First-principles data

compound, space group, system, functional, surface energy [J/m²]
orthorhombic F₃La, Pmmn, "(010) slab, a half layer of F termination above LaF", r2SCAN, 0.9